{"formula": "HgHf(BO3)2", "sg": "R-3", "xc": "r2SCAN", "volume [Å³/atom]": 11}